Simulation summary

## Mo2VSe2Te4 [No. 156]
HSE06 hybrid DFT results
total magnetic moment per formula unit: 1.06 μB

## V2SSe2Te [No. 156]
HISS results
remark: another spin order may be lower
total magnetic moment per formula unit: 2.66 μB

## IrBO3 [P6322]
HSE06 hybrid DFT results
total magnetic moment per formula unit: 0.00 μB

## CsAgWO4 [No. 82]
DFT (PBEsol) results
total magnetic moment per formula unit: 0.00 μB

## WNiSi [No. 62]
r2SCAN meta-GGA results
total magnetic moment per formula unit: 0.00 μB

## WMoF6 [No. 123]
r²SCAN+U results
total magnetic moment per formula unit: 0.00 μB

## Fe3CoNi2 [No. 123]
DFT (PBEsol) results
remark: another spin order may be lower
total magnetic moment per formula unit: 10.56 μB

## NaNp2F8 [C2/m]
r²SCAN+U results
total magnetic moment per formula unit: 7.00 μB